DFT results

Calculations on BeZn$_2$Se$_2$Te in #156 with hybrid DFT (HSE06) yield a CBM effective mass of 0.16 m₀.
Calculations on Cs3KCd2Br8 in P-3m1 with r2SCAN+rVV10 yield a CBM effective mass of 0.42 m₀.
Calculations on strontium scandium indium selenide (Sr$_2$ScInSe$_5$) in #36 with r2SCAN+rVV10 yield a CBM effective mass of 0.53 m₀.
Calculations on ZrGeO$_4$ in #125 with DFT (PBEsol) yield a CBM effective mass of 1.01 m₀.
With DFT (PBEsol), we obtain for Ag$_2$HgSiS$_4$ in #31 a CBM effective mass of 0.15 m₀.
With DFT (r2SCAN), we obtain for strontium calcium aluminum phosphide (Sr$_2$CaAl$_2$P$_4$) in #12 a CBM effective mass of 0.33 m₀.
Calculations on NaEuP$_3$O$_9$ in #2 with DFT (r2SCAN) yield a CBM effective mass of 0.51 m₀.
Calculations on B$_2$AsP in #115 with DFT (r2SCAN) yield a CBM effective mass of 0.37 m₀.
With r2SCAN+rVV10, we obtain for Cs2NaYSb2 in Ibam, #72 a CBM effective mass of 1.10 m₀.
Calculations on SrTi$_4$(AsO$_4$)$_6$ in #148 with DFT (r2SCAN) yield a CBM effective mass of 9.60 m₀.
Calculations on barium cobalt oxide (Ba$_5$Co$_5$O$_{14}$) in #5 with r2SCAN+U yield a CBM effective mass of 9.00 m₀.
With DFT (r2SCAN), we obtain for HgZn(SCN)$_4$ in #82 a CBM effective mass of 2.70 m₀.